Calculated properties

| Crystal | Symmetry | Case | Method | Mean isomer shift δ with respect to InSb [mm/s] |
|---|---|---|---|---|
| orthorhombic Ca11InSb9 | Iba2 | Sb-121 Mossbauer data | r2SCAN+rVV10 | 0.90 |
| Sb2Se | P21/m | 121Sb Mössbauer spectrum | r2SCAN+rVV10 | -3.31 |
| monoclinic ordered Ba2.5Sr0.5Sb2 | C2/m | Sb-121 Mossbauer data | r2SCAN+rVV10 | 1.09 |
| tetragonal ordered Sn2.5Ge0.5Sb2 | I4/mmm | Sb-121 Mossbauer data | r2SCAN+rVV10 | -1.36 |